DFT results

[r2SCAN+rVV10 shifted to the HSE06 gap] AsSe₂ [P2₁]: calculated energy difference ΔE (absorption onset minus band gap) = 0.10 eV, direct absorption onset at α = 10 μm⁻¹ = 2.20 eV, coefficient of direct absorption for 589 nm light = 6.9 per μm, ideal solar conversion efficiency of a 0.5 micron thick PV cell without phonon-assisted absorption = 28.4 %
[r2SCAN+rVV10 shifted to the HSE06 gap] TlHgO [C2/m]: calculated energy difference ΔE (absorption onset minus band gap) = 0.69 eV, direct absorption onset at α = 10 μm⁻¹ = 2.24 eV, coefficient of direct absorption for 589 nm light = 5.6 per μm, ideal solar conversion efficiency of a 0.5 micron thick PV cell without phonon-assisted absorption = 14.2 %
[r2SCAN shifted to the HSE06 gap] CuMg₂Ca₂P₃ [P6₃/mmc]: calculated energy difference ΔE (absorption onset minus band gap) = 1.13 eV, direct absorption onset at α = 10 μm⁻¹ = 2.83 eV, coefficient of direct absorption for 589 nm light = 0.00 per μm, ideal solar conversion efficiency of a 0.5 micron thick PV cell without phonon-assisted absorption = 6.9 %
[r2SCAN+rVV10 shifted to the HSE06 gap] PuAc₃Rb₃S₈ [R3̄m]: calculated energy difference ΔE (absorption onset minus band gap) = 0.17 eV, direct absorption onset at α = 10 μm⁻¹ = 4.09 eV, coefficient of direct absorption for 589 nm light = 0.073 per μm, ideal solar conversion efficiency of a 0.5 micron thick PV cell without phonon-assisted absorption = 15.5 %